{"formula": "D019 YAl₃", "sg": "P6₃/mmc", "xc": "GGA-PBE", "unit cell volume [Å³]": 158.1, "number of atoms in the cell": 8}
{"formula": "PbSiC₂", "sg": "P-4m2", "xc": "GGA-PBEsol", "volume of the unit cell [Å³]": 54.90, "number of atoms in the cell": 4}
{"formula": "ScInAl₂O₆", "sg": "Imm2", "xc": "SevenNet-l3i5 (machine-learned potential)", "unit-cell volume [Å³]": 200.6, "number of formula units Z": 2, "volume per atom [Å³]": 10.03}
{"formula": "AuIn₂", "sg": "I4/mcm", "xc": "r²SCAN", "volume of the conventional unit cell [Å³]": 266.3, "number of atoms in the cell": 12}
{"formula": "Bi₃Sb₂Te₂", "sg": "C2/m", "xc": "r²SCAN", "cell volume V [Å³]": 499.4, "number of formula units Z": 2, "volume per atom [Å³]": 35.67}
{"formula": "SrCu₄O₃", "sg": "P-1", "xc": "r²SCAN", "unit-cell volume (Z = 4) [Å³]": 442.6, "volume per atom [Å³]": 13.83}
{"formula": "Mo₄Au", "sg": "Fmmm", "xc": "PET-OMat-S (machine-learned potential)", "unit cell volume (Z = 4) [Å³]": 323.1, "volume per atom [Å³]": 16.15}
{"formula": "RbAlSe₂", "sg": "R-3m", "xc": "GGA-PBEsol", "conventional cell volume (hexagonal axes, Z = 3) [Å³]": 296.3}
{"formula": "BiVO₄", "sg": "Cmcm", "xc": "optPBE-vdW", "volume of the conventional unit cell [Å³]": 395.9, "number of formula units Z": 4}
{"formula": "Mg2HgO3", "sg": "P4/nmm", "xc": "PET-OMat-S (machine-learned potential)", "unit cell volume (12 atoms) [Å³]": 143.8}
{"formula": "YScAu2Si2", "sg": "P3m1", "xc": "r²SCAN", "volume of the unit cell (Z = 1) [Å³]": 114.2}
{"formula": "GaReI₆", "sg": "P6₃22", "xc": "r2SCAN+rVV10", "unit cell volume [Å³]": 618.4, "number of formula units Z": 2}
{"formula": "MgIr₃Al₂", "sg": "Cmmm", "xc": "r²SCAN", "unit cell volume (12 atoms) [Å³]": 164.6}
{"formula": "ZnO", "sg": "P6₃/mmc", "xc": "PBE+D3(BJ)", "remark": "doubtful", "cell volume [Å³]": 55.91, "number of formula units Z": 2, "volume per atom [Å³]": 13.98}
{"formula": "KCuCdS₂", "sg": "I-4m2", "xc": "GGA-PBEsol", "unit cell volume [Å³]": 214.5, "number of formula units Z": 2}
{"formula": "Y₂MnAlC", "sg": "P4/mmm", "xc": "r²SCAN", "cell volume (5 atoms) [Å³]": 97.00, "volume per atom [Å³]": 19.40}
{"formula": "Sr5Ta2Sb2O15", "sg": "P3m1", "xc": "HSE", "volume of the conventional unit cell [Å³]": 320.1, "number of atoms in the cell": 24, "volume per atom [Å³]": 13.34}
{"formula": "D022 HfAl3", "sg": "I4/mmm", "xc": "LDA", "unit cell volume (8 atoms) [Å³]": 132.0}
{"formula": "Mo₂Nb₄C₃N₃", "sg": "P3m1", "xc": "GGA-PBE", "unit-cell volume [Å³]": 127.4, "number of formula units Z": 1}
{"formula": "Pb₆LaO₇Cl", "sg": "C2/m", "xc": "r2SCAN+rVV10", "unit cell volume (60 atoms) [Å³]": 1228}
{"formula": "Cs₂Pb₂Br₃Cl₃", "sg": "Cm", "xc": "GGA-PBEsol", "unit cell volume [Å³]": 702.9, "number of atoms in the cell": 20}
{"formula": "TiNiAl₄", "sg": "F222", "xc": "GGA-PBEsol", "unit cell volume (24 atoms) [Å³]": 353.2, "volume per atom [Å³]": 14.72}
{"formula": "SmRu₃B₂", "sg": "P6/mmm", "xc": "GGA-PBE", "conventional cell volume (6 atoms) [Å³]": 80.58}
{"formula": "BaAl2Se2Te2", "sg": "Cccm", "xc": "vdW-DF3-opt1", "cell volume [Å³]": 884.5, "number of atoms in the cell": 28}
{"formula": "MnInAlS₄", "sg": "I-4", "xc": "r²SCAN", "cell volume V (Z = 2) [Å³]": 324.8}
{"formula": "RbFeScF₆", "sg": "C2", "xc": "r2SCAN+U", "unit cell volume (18 atoms) [Å³]": 317.3, "volume per atom [Å³]": 17.63}
{"formula": "MgInN", "sg": "P4/nmm", "xc": "r2SCAN+rVV10", "cell volume (6 atoms) [Å³]": 95.47}
{"formula": "InAlPSb", "sg": "P3m1", "xc": "GGA-PBEsol", "cell volume V [Å³]": 108.9, "number of formula units Z": 1}
{"formula": "LuAl₃C₃", "sg": "P6₃/mmc", "xc": "r²SCAN", "conventional cell volume (Z = 2) [Å³]": 169.5, "volume per atom [Å³]": 12.11}
{"formula": "CsMo₆Se₇", "sg": "R-3", "xc": "r²SCAN", "volume of the unit cell (hexagonal axes, Z = 6) [Å³]": 2063, "volume per atom [Å³]": 24.56}
{"formula": "VSn₄S₆Se₄", "sg": "P3m1", "xc": "HSE06+D3(BJ)", "conventional cell volume [Å³]": 328.0, "number of atoms in the cell": 15}
{"formula": "Rh₃Zn₂Sn", "sg": "P-3m1", "xc": "r²SCAN", "unit cell volume (Z = 1) [Å³]": 86.34}